DFT results

compound  symmetry  system  functional  remark  result
Zr5Pb3Si  P63/mcm  -  DFT-r2SCAN  -  average Bader charge of Zr 1.18 e; average Bader charge of Pb -1.47 e; average Bader charge of Si -1.48 e
SrZrPd2  P4/mmm  -  DFT-r2SCAN  -  reflectance at 450 nm 42 %; reflectance at 550 nm 51 %; reflectance at 633 nm 57 %; reflectance at 650 nm 58 %
Cd3Mg3S5Te  P3m1  -  MACE-MPA-0 (machine-learned potential)  without LO-TO splitting  ω_max(Γ) 361 1/cm
Au2(SeO3)2(SeO4)  Cmc21  F on O's site, site 4a at 0 0.29 0.81  DD-RSH-CAM  -  (1+/0) donor level above the valence band 2.82 eV; (1+/0) donor level below the conduction band 1.17 eV
CuGaTeS  I2_12_12_1  -  DFT-r2SCAN  -  average on-site force constant of Cu 58 N/m; average on-site force constant of Ga 141 N/m; average on-site force constant of Te 147 N/m; average on-site force constant of S 130 N/m
BiPt3O8  P6_3mc  -  DFT-r2SCAN  -  minimum Pt–O interatomic distance 2.00 Å; minimum Bi–O interatomic distance 2.22 Å
wurtzite GaN  P63mc  vacancy of Ga next to interstitial F  DFT-HSE06  v_Ga–F_i can rearrange into a lower defect  defect magnetic moment μ in the q = -1 state 1 μ_B; defect magnetic moment μ in the q = -2 state 0 μ_B
ZnGa2Se2S2  C2  hole transport  HSE06+SOC  -  thermoelectric power at 600 K and a carrier density of 1e+18 cm⁻³ 629 μV/K; thermoelectric power at 600 K and a carrier density of 1e+19 cm⁻³ 433 μV/K; thermoelectric power at 600 K and a carrier density of 1e+20 cm⁻³ 253 μV/K; thermoelectric power at 600 K and a carrier density of 1e+21 cm⁻³ 126 μV/K
C14H12Br2S3  P21212  -  r2SCAN+rVV10  -  zz component of the Br electric-field-gradient tensor in its principal axis system 71.9 ×10²¹ V/m²; EFG asymmetry parameter η at the Br site 0.12; magnitude of e²qQ/h at the Br site 537 MHz; highest nuclear quadrupole resonance frequency of bromine 269 MHz
Li2Ba3Cd2As4  P-3m1  -  r2SCAN+rVV10 shifted to the HSE06 gap  -  calculated absorption onset relative to the band gap 0.35 eV; energy at which direct absorption first reaches 10 per micrometre 2.13 eV; α at 589 nm (direct transitions only) 9.7 per μm; ideal solar cell efficiency η (thickness L = 0.5 μm, direct absorption) 24.3 %
BaSrAuSb  F-43m  -  r2SCAN+rVV10  -  K/G 1.92; speed of longitudinal sound waves 3.10 km/s; shear wave velocity 1.72 km/s; Debye sound velocity vD 1.91 km/s; Debye temperature 179 K; theoretical minimum κL 0.36 W/m·K
Y2CF2  P-3m1  -  r2SCAN+SOC  The undoped crystal's own electrons and holes change the coefficient by 10 μV/K or more up to 10¹⁸ per cm³ at 900 K, and the second set's often at heavier doping and lower temperature too. Those values hang on the gap, and on giving electrons and holes the same relaxation time. r2SCAN usually makes a gap too narrow. HSE06 gives these bands a gap of 1.94 eV  undoped electrical conductivity over relaxation time along the a axis at 900 K 0.0052 ×10¹⁸ per Ω m s; intrinsic σ/τ along c at 900 K 0.0021 ×10¹⁸ per Ω m s
RuAg2O2F4  C2/m  -2% biaxial strain in the (010) plane  DFT-r2SCAN  -  mean atomic volume 14.3 A^3/atom
TaMoN2  P-6m2  -  BEEF-vdW  doubtful: it includes the strain energy of another functional's geometry  formation energy from the elements -0.58 eV/atom
Ta3Co20B6  Fm-3m  elements: metals  DFT-r2SCAN  -  lowest E_f (antisite pair) 0.81 eV
IrZn2Sb  Cmc2_1  -  r2SCAN+rVV10  -  formation energy from the elements -0.20 eV/atom
InGa5P5As  P3m1  -  DFT-PBEsol  -  elastic constant C13 38.74 GPa; elastic constant C33 161.3 GPa; elastic constant C44 40.74 GPa; Poisson's ratio (Hill) 0.252; empirically predicted hardness HV 6.990 GPa; longitudinal acoustic velocity (polycrystalline average) 5.580 km/s
PtSe4  P2_1/c  -  r2SCAN+rVV10  -  bulk modulus 38 GPa
CaSc2HfS6  R3  -  DFT-r2SCAN  -  C11 124 GPa; C12 64.1 GPa; C13 55.0 GPa; C33 118 GPa; C44 38.7 GPa; C14 -3.5 GPa
lanthanum monotelluride (100) [Fm-3m]/Ta3S2(010) [Aem2] stack  -  -  r2SCAN+rVV10  -  work per unit area to separate the interface into two free surfaces 1.07 J m⁻²; shortest distance across the interface 2.74 Å; ΔΦ (LaTe relative to Ta3S2) -2.12 eV
TiMn2Fe  F-43m  -  DFT-r2SCAN  -  formation energy from the elements -0.03 eV/atom
MgHfRuAu  F-43m  at the lattice parameters of MgHfRuRh  DFT-HSE06  -  calculated energy band gap 0.00 eV
GaSBr  Pca2_1  -  HSE06+D3  -  mean atomic volume 25.4 A^3/atom
KCuZrS3  Cmcm  Cu-on-K antisite (CuK), in the growth limit that most favours this defect  r2SCAN with HSE06 band edges  -  defect formation energy with EF halfway between the VBM and CBM 0.45 eV
K2Fe(SO4)2·2H2O  P-1  -  r2SCAN+U  -  AFM–PM transition temperature TN 2.8 K; T_MFA 11 K; Weiss constant θ -11 K; magnon bandwidth 1.5 meV; speed of the fastest magnons 1.2 km/s; slowest spin-wave velocity vsw 0.04 km/s
Mn2Co2Ni5  C2/m  -  MACE-MPA-0 (machine-learned potential)  -  Hill-averaged shear modulus GH 88.15 GPa; E_VRH 223.8 GPa; Poisson's ratio (Hill) 0.269; longitudinal acoustic velocity (polycrystalline average) 5.747 km/s; transverse sound velocity vt of the polycrystalline aggregate 3.229 km/s; ΘD (elastic) 475.7 K
Fr2PtSe2  Immm  -  r2SCAN+rVV10  -  hole eff. mass (b direction) 0.72 m_e; mh* (∥ a) 0.90 m_e; m*h,∥c 1.2 m_e
monoclinic LaPt2Ge2  P2_1/c  -  DFT-r2SCAN  -  C11 189 GPa; C12 110 GPa; C13 105 GPa; C22 208 GPa; C23 86.0 GPa; C33 222 GPa
Mg2HfZr3In6  I4mm  at 1.5 GPa  r2SCAN+SOC  -  calculated energy band gap 0.00 eV
Hf2NbSn  P4/mmm  -  DFT-r2SCAN  -  DOS at EF 0.63 per eV per atom
LaMnNiSi2  I-4m2  -  DFT-r2SCAN  -  magnetic moment on the lanthanum atom 0.04 μ_B; magnetic moment on the manganese atom 3.49 μ_B; magnetic moment on the nickel atom 0.31 μ_B; magnetic moment on the silicon atom -0.05 μ_B
RbCaGeBr5  C2/c  -  r2SCAN+rVV10  -  me* (DOS) 2.7 m_e; conduction band effective density of states Nc at 300 K 1.1e+20 cm^-3; energy difference between the first and second conduction bands 0.03 eV; hole effective mass mh* 1.3 m_e; mdh* 3.9 m_e; effective DOS Nv (T = 300 K) 1.9e+20 cm^-3